Calculated properties

triclinic C8H14ClN3O4 (No. 2) was studied in r²SCAN+rVV10, where its convex hull distance ΔE_hull equals 235 meV per atom, its E_coh equals 4.44 eV/atom and its crystallographic density D_x equals 1.54 g/cm^3.

tetragonal BaZrN2 (No. 129) (at 8 GPa) was studied in r²SCAN, where its mean atomic volume equals 17.1 Å^3/atom.

Within r²SCAN, orthorhombic Cs2Zn(N3)4 (No. 29) is found to have an effective mass of electrons along the crystallographic b axis of 2.1 mₑ, an electron effective mass along [100] of 7.0 mₑ and a m_e* along c of 11 mₑ.

Within r²SCAN, trigonal Mo3Fe8Ir (No. 156) is found to have a density of states at the Fermi level with spin-orbit coupling of 0.93 per eV per atom.

A C-for-B substitution adjacent to a C-for-N substitution (CB–CN) in hexagonal BN was studied in PBE0, where its (+/0) charge transition level above the VBM equals 0.94 eV and its (0/-) charge transition level above the VBM equals 5.73 eV.

hexagonal ZrAgZn (No. 187) was studied in PBEsol, where its average DOS within approximately ±0.2 eV of the Fermi level equals 0.524 states/eV per atom and its Fermi-surface average of v_F equals 4.384 10⁵ m/s.

Within r²SCAN, AuZn2Ga (P4/mmm) is found to have an enthalpy of formation of -0.10 eV/atom.

orthorhombic Sc5TaIr6 (No. 71) was studied in r²SCAN, where its interband imaginary permittivity ε″ at 3 eV equals 13 and its interband imaginary permittivity ε″ at 5 eV equals 16.

Within r²SCAN, Ag15In4Sn (P4/mmm) is found to have an interband imaginary permittivity ε″ at 0.5 eV of 50, an interband imaginary permittivity ε″ at 0.75 eV of 27, an interband imaginary permittivity ε″ at 1 eV of 32, an interband imaginary permittivity ε″ at 1.25 eV of 21, an interband imaginary permittivity ε″ at 1.5 eV of 15 and an interband imaginary permittivity ε″ at 2 eV of 5.6.

Within rev-vdW-DF2, a two-dimensional crystal of trigonal Li2PdI6 (No. 162) (1 layer) is found to have a cleavage energy of 0.19 J m⁻².

monoclinic YIrO4 (No. 14) was studied in HSE06, where its minimum electron effective mass m*_e,min over all directions equals 1.7 mₑ, its largest eigenvalue of the electron effective-mass tensor equals 41 mₑ, its m*_DOS (electrons) equals 6.8 mₑ, its effective density of states in the conduction band at 300 K equals 4.5e+20 cm⁻³, its hole effective mass m_p* equals 3.1 mₑ and its smallest eigenvalue of the hole effective mass tensor equals 2.2 mₑ.

cubic LiCuAl2 (No. 225) was studied in r²SCAN, where its enthalpy of formation equals -0.20 eV/atom.

NbTiMoS6 (P3m1) (+1% biaxial strain in the (0001) plane) was studied in rVV10 (remark: doubtful: the average over energy may be far from the value at the Fermi level itself, and can even change the other way), where its average DOS within approximately ±0.2 eV of the Fermi level equals 0.539 states/eV per atom.

Within r²SCAN, monoclinic Ni2IrZn (No. 8) is found to have a shortest Ni–Ir bond length of 2.52 angstrom and a shortest Ni–Zn bond length of 2.53 angstrom.

Within r²SCAN, orthorhombic NaHF2 (No. 58) (at 300 K) is found to have a cubic-to-harmonic force ratio in percent at classical thermal displacements of 26 and a coherences' conductivity κ_C as a percentage of total lattice thermal conductivity of 6.

tetragonal Cs2NiH4 (No. 139) was studied in r²SCAN, where its enthalpy of formation equals -0.25 eV/atom.

A N-for-P substitution adjacent to an O-for-P substitution (NP–OP) in zinc-blende GaP (No. 216) was studied in HSE06, where its E_bind for Fermi level at the valence band maximum (positive = bound) equals 0.18 eV, its E_bind for Fermi level in the middle of the gap (positive = bound) equals 0.18 eV, its E_bind for Fermi level at the conduction band minimum (positive = bound) equals 0.35 eV and its E_bind for neutral defects (positive = bound) equals 0.26 eV.

Within r²SCAN+rVV10, Cu2Cd3Br8 (C2/m) is found to have an EFG tensor eigenvalue V_zz for Cu of 9.05 ×10²¹ V/m², an asymmetry parameter of the electric field gradient at Cu of 0.00, a magnitude of the Cu quadrupole coupling constant of 48.1 MHz and a highest pure quadrupole resonance frequency of copper of 24.1 MHz.

Within TASK, rhombohedral Ga5PBi2Sb2 (No. 160) is found to have an average DOS within approximately ±0.2 eV of the Fermi level of 0.035 states/eV per atom.

Within r²SCAN, orthorhombic Sr3V2MoGe3 (No. 51) is found to have an enthalpy of formation of -0.46 eV/atom.

A La-for-Hf substitution adjacent to antisite Si on the Hf sublattice (LaHf–SiHf) in zircon-type HfSiO4 was studied in HSE06 (remark: the host may rearrange around Si_Hf(+2)), where its E_bind for Fermi level at the valence band maximum (positive = bound) equals 0.46 eV.

Within r²SCAN, orthorhombic Ir6Zn3Al2Ga (No. 71) (+3.6% shear strain between [001] and [010]) is found to have a softest optical mode frequency at q = 0 (negative if unstable) of 84.17 cm^-1.

A Rh vacancy defect (VRh) in orthorhombic NaRhZrO4 (No. 74) was studied in r²SCAN with HSE06 band edges (remark: further charges may be stable), where its (2-/3-) charge transition level above the VBM equals 1.25 eV and its (2-/3-) charge transition level below the CBM equals 1.83 eV.

Within HSE06 + SOC, holes in Ag6GeO4(SO4) (I41/amd) is found to have a (S²σ/τ)_max at T = 300 K of 4.7 ×10¹⁰ W/(m K² s), a (S²σ/τ)_max at T = 600 K of 9.8 ×10¹⁰ W/(m K² s) and a (S²σ/τ)_max at T = 900 K of 12 ×10¹⁰ W/(m K² s).